Y7Rh2S2 in Imm2, #44 was studied in r2SCAN meta-GGA, where its Y 4d partial density of states at the Fermi level per eV per Y atom equals 0.68, its Rh 4d partial density of states at the Fermi level per eV per Rh atom equals 0.21 and its S 3p partial density of states at the Fermi level per eV per S atom equals 0.028.
N-type carriers in ZnBe3Te4 in P-43m, #215 was studied in HSE06 + SOC, where its thermopower S with 1e+18 carriers/cm³ at 900 K equals -681 uV/K, its thermopower S with 1e+19 carriers/cm³ at 900 K equals -483 uV/K, its thermopower S with 1e+20 carriers/cm³ at 900 K equals -288 uV/K and its thermopower S with 1e+21 carriers/cm³ at 900 K equals -119 uV/K.
MgGa2TiO6 in P2/c, #13 was studied in r2SCAN meta-GGA, where its density equals 4.92 g/cc, its E_compound − E_competing phases equals 24 meV per atom and its cohesive energy of the solid equals 5.56 eV/atom.
L12 Cu3Ag in Pm-3m was studied in r2SCAN meta-GGA, where its average Bader charge of Cu equals 0.06 e and its average Bader charge of Ag equals -0.18 e.
Nb6HI11 in Pccn, #56 was studied in r2SCAN+rVV10, where its magnetic moment per atom equals 0.00 μ_B/atom.
Mg2Pt9Ag in P4/mmm, #123 was studied in r2SCAN meta-GGA, where its C11 equals 278 GPa, its C12 equals 176 GPa, its C13 equals 176 GPa, its C33 equals 280 GPa, its C44 equals 90.0 GPa and its C66 equals 97.5 GPa.
K3NdBi2Se6 in C2/m was studied in r2SCAN+rVV10, where its minimum Bi–Se interatomic distance equals 2.96 Å, its minimum Nd–Se interatomic distance equals 2.97 Å and its minimum K–Se interatomic distance equals 3.27 Å.
Ta2V4W5 in P-1 was studied in r2SCAN meta-GGA, where its width of the energy range where the principal components of Re ε differ in sign equals 0.00 eV and its average interband ε₂ between 800 and 2500 nm equals 39.
Within r2SCAN meta-GGA, Y3AgZn3 in C2/m, #12 is found to have a minimum Ag–Zn interatomic distance of 2.56 Å, a Zn–Zn nearest-neighbor distance of 2.58 Å and a minimum Y–Zn interatomic distance of 2.97 Å.
Sr4GeP4 in P4_2/nmc, #137 was studied in r2SCAN+rVV10, where its E(VB) − E(VB−1) equals 0.00 eV.
PdCoO2 in contact with Ge(110) was studied in r2SCAN meta-GGA, where its interface energy per unit area equals -1.53 J m-2.
Within r2SCAN meta-GGA, K6CdO4 in P6_3mc, #186 is found to have a C11 of 62.0 GPa, a C12 of 30.9 GPa, a C13 of 24.9 GPa, a C33 of 64.3 GPa and a C44 of 17.6 GPa.